Rb2CeSb2O6 in C2/m was studied in r2SCAN+rVV10, where its energy offset between the first and second valence bands equals 0.20 eV.
Ag_Ti in Ti₂Mo₃Si₃ in C2/c, #15 (1 of 8 replaced) was studied in r²SCAN, where its density of states N(E) averaged over approximately EF ± 0.4 eV equals 0.583 states/eV per atom.
Hg₂TeS in P1, #1 (+3.6% axial strain along [100] at fixed cross-section) was studied in HSE, where its computed Eg equals 1.4 eV.
Within r²SCAN, Hf3N4 in Pnma is found to have a Voigt–Reuss–Hill shear modulus of 108.1 GPa, a Hill-averaged Young's modulus of 278.4 GPa, a VRH Poisson's ratio of 0.288, a longitudinal acoustic velocity (polycrystalline average) of 5.595 km/s and an aggregate shear-wave velocity VS of 3.052 km/s.
Within r2SCAN+rVV10 with HSE06 band edges, V_Re in Re₆Se₇I₄ in R3c, #161 (site multiplicity 18, Wyckoff letter b, coordinates 0.16, 0.02, 0.57) (remark: further charges may be stable) is found to have a (+/0) donor level above the valence band of 0.50 eV, a (+/0) donor level below the conduction band of 1.99 eV, a (0/-) acceptor level above the valence band of 1.12 eV, a (0/-) acceptor level below the conduction band of 1.37 eV, a (-/2-) double acceptor level above the valence band of 1.91 eV and a (-/2-) double acceptor level below the conduction band of 0.58 eV.
NaTlZnCl₄ in P2₁/m, #11 was studied in r2SCAN+rVV10, where its computed minimum direct energy gap equals 4.79 eV and its computed band gap with SOC equals 4.24 eV.
ScS(100) (Fm3̄m) covered by Cu₃Sn(001) (Pmmn) was studied in r2SCAN+rVV10, where its work per unit area to separate the interface into two free surfaces equals 1.08 J/m^2, its shortest interatomic distance across the interface equals 2.78 Å and its ΔΦ (Cu₃Sn relative to ScS) equals 1.86 eV.
Within GGA-PBEsol, In₅N₃As₂ in R3m, #160 is found to have an average volume per atom of 20 Å3/atom.